Calculated properties

monoclinic lithium nickel oxide (No. 9) was studied in r2SCAN meta-GGA, where its spin polarisation of the current along its most favourable direction equals 0.0 %, its maximal altermagnetic spin-splitting energy equals 0.00 eV, its average AM spin splitting equals 0.000 eV and its energy of the lowest non-altermagnetic order relative to the lowest altermagnetic order equals -1.8 meV per magnetic atom.

Within r2SCAN meta-GGA, cubic CaVO<sub>2</sub> (No. 227) is found to have a spin polarisation of the current along its most favourable direction of 0.0 %, a maximal altermagnetic spin-splitting energy of 0.00 eV, an average AM spin splitting of 0.000 eV and an energy of the lowest non-altermagnetic order relative to the lowest altermagnetic order of -4.9 meV per magnetic atom.

Within r2SCAN meta-GGA, Mg2ScCr3O8 (C2) is found to have a spin polarisation of the current along its most favourable direction of 0.0 %, a maximal altermagnetic spin-splitting energy of 0.00 eV, an average AM spin splitting of 0.000 eV and an energy of the lowest non-altermagnetic order relative to the lowest altermagnetic order of -1.5 meV per magnetic atom.

Within r2SCAN+U+rVV10, TiCl3 (C2/c) is found to have a spin polarisation of the current along its most favourable direction of 0.0 %, a maximal altermagnetic spin-splitting energy of 0.00 eV and an average AM spin splitting of 0.000 eV.

monoclinic YCrSiO<sub>5</sub> (No. 15) was studied in r2SCAN+U, where its spin polarisation of the current along its most favourable direction equals 0.0 %, its maximal altermagnetic spin-splitting energy equals 0.00 eV, its average AM spin splitting equals 0.000 eV and its energy of the lowest non-altermagnetic order relative to the lowest altermagnetic order equals -1.5 meV per magnetic atom.

Within r2SCAN meta-GGA, KNiRuF6 (P1) is found to have a spin polarisation of the current along its most favourable direction of 0.0 %, a maximal altermagnetic spin-splitting energy of 0.00 eV, an average AM spin splitting of 0.000 eV and an energy of the lowest non-altermagnetic order relative to the lowest altermagnetic order of -4.3 meV per magnetic atom.